{"formula": "rhombohedral AuInS₂", "sg": "R-3m", "xc": "PBEsol", "elastic stiffness c33 [GPa]": 248.6, "elastic stiffness c44 [GPa]": 5.57, "Poisson's ratio (Hill)": 0.398, "polycrystalline longitudinal sound velocity [km s⁻¹]": 3.597, "transverse elastic wave velocity in the polycrystal [km s⁻¹]": 1.482, "Debye temperature derived from elastic moduli [K]": 174.5}
{"formula": "rhombohedral YMgAu₄Al₂", "sg": "R-3m", "xc": "r2SCAN", "reflectivity (450 nm) [%]": 55, "reflectivity (550 nm) [%]": 64, "reflectivity (633 nm) [%]": 74, "reflectivity (650 nm) [%]": 76}
{"formula": "perovskite YGaO₃", "xc": "r2SCAN", "energy above the convex hull [meV/atom]": 31, "E_coh [eV per atom]": 6.10, "density ρ [g/cc]": 6.25}
{"formula": "monoclinic silver orthothiophosphate", "sg": "Cm", "xc": "r²SCAN+rVV10", "net spin moment [μB/atom]": 0.0}
{"formula": "monoclinic Sr₅Cu₁₂HgSi₆Se₂₄", "sg": "C2", "xc": "r2SCAN", "formation enthalpy [eV per atom]": -0.7}
{"formula": "TiSi₂ (111) [Fddd]/cubic GaAs (110) interface", "xc": "r²SCAN+rVV10 with HSE06 band edges", "remark": "this method failed a lab check: a barrier's change between two metals on one substrate", "barrier height Φ_Bn [eV]": 0.586, "barrier height Φ_Bp [eV]": 0.719, "measured": "TiSi2 on GaAs: Schottky barrier for electrons 0.76 eV (after RTA, ideality factor 1.09)"}
{"formula": "orthorhombic Rh₃Pd₂Ga₃", "sg": "Immm", "xc": "r2SCAN", "formation enthalpy [eV per atom]": -0.6}
{"formula": "monoclinic Tl₂Cr₃Te₆", "sg": "C2/m", "xc": "r²SCAN+rVV10", "atomic volume [Å^3/atom]": 29}